Sr2MgAu3As4 (P-4m2)
functional: DFT (r2SCAN)
energy above the hull (EAH): 107 meV/atom
cohesive energy: 3.39 eV atom⁻¹
N(EF): 0.14 per eV per atom
bare electronic specific heat coefficient γ: 3.4 mJ/(mol K²)
theoretical density: 8.09 g/cm3
formation energy per atom including spin-orbit coupling: -0.689 eV atom⁻¹

La2SnAs (Cmcm)
functional: r2SCAN+rVV10
energy above the hull (EAH): 20 meV/atom
cohesive energy: 5.11 eV atom⁻¹
N(EF): 0.50 per eV per atom
bare electronic specific heat coefficient γ: 4.76 mJ/(mol K²)
theoretical density: 6.35 g/cm3
formation energy per atom including spin-orbit coupling: -1.372 eV atom⁻¹

U3Tl2Po6 (C2/m)
functional: r2SCAN+rVV10
energy above the hull (EAH): 26 meV/atom
cohesive energy: 3.99 eV atom⁻¹
N(EF): 0.49 per eV per atom
bare electronic specific heat coefficient γ: 12.8 mJ/(mol K²)
theoretical density: 9.08 g/cm3
formation energy per atom including spin-orbit coupling: -0.483 eV atom⁻¹

Ca2SbI (R-3m)
functional: PET-OMAD-S (machine-learned potential)
lowest optical-branch frequency at the BZ center (negative for an imaginary mode): 48.90 1/cm
linear CTE α_avg (300 K): 16.58 ppm/°C
in-plane (⊥ c) coefficient of linear thermal expansion at 300 K: 15.03 ppm/°C
linear thermal expansion coefficient parallel to the c axis at 300 K: 19.70 ppm/°C
Gruneisen gamma at 300 K: 1.071
Cp(300 K): 98.36 J/(mol K)

NiPd4Zn3 (P4/mmm)
functional: DFT (r2SCAN)
energy above the hull (EAH): 37 meV/atom
cohesive energy: 3.63 eV atom⁻¹
N(EF): 0.49 per eV per atom
bare electronic specific heat coefficient γ: 9.20 mJ/(mol K²)
theoretical density: 10.37 g/cm3

Ca4Au3Ge (I4/mmm)
functional: DFT (r2SCAN)
energy above the hull (EAH): 50 meV/atom
cohesive energy: 3.59 eV atom⁻¹
N(EF): 0.43 per eV per atom
bare electronic specific heat coefficient γ: 8.16 mJ/(mol K²)
theoretical density: 7.25 g/cm3
formation energy per atom including spin-orbit coupling: -0.775 eV atom⁻¹

BaPd3Ge2 (P6/mmm)
functional: DFT (r2SCAN)
energy above the hull (EAH): 74 meV/atom
cohesive energy: 4.30 eV atom⁻¹
N(EF): 0.67 per eV per atom
bare electronic specific heat coefficient γ: 9.54 mJ/(mol K²)
theoretical density: 8.40 g/cm3

BaMg4Au (Pmma)
functional: DFT (r2SCAN)
energy above the hull (EAH): 15 meV/atom
cohesive energy: 2.37 eV atom⁻¹
N(EF): 0.63 per eV per atom
bare electronic specific heat coefficient γ: 8.88 mJ/(mol K²)
theoretical density: 4.39 g/cm3
formation energy per atom including spin-orbit coupling: -0.333 eV atom⁻¹

CaRhIn (P-62m)
functional: DFT (r2SCAN)
energy above the hull (EAH): 27 meV/atom
cohesive energy: 3.89 eV atom⁻¹
N(EF): 0.45 per eV per atom
bare electronic specific heat coefficient γ: 3.18 mJ/(mol K²)
theoretical density: 6.62 g/cm3

Mg2ScSe3 (C2/m)
functional: DFT (r2SCAN)
energy above the hull (EAH): 93 meV/atom
cohesive energy: 4.01 eV atom⁻¹
N(EF): 0.16 per eV per atom
bare electronic specific heat coefficient γ: 2.22 mJ/(mol K²)
theoretical density: 4.38 g/cm3

SrMnCoP2 (I-4m2)
functional: PBEsol+DMFT
γ: 7.350 mJ/(mol K²)

amorphous Ti0.61Bi0.39O1.805
functional: r2SCAN+rVV10
remark: a learned potential made the glass
phonon entropy at 300 K: 2.61 k_B per atom
vibrational zero-point energy: 65.0 meV/atom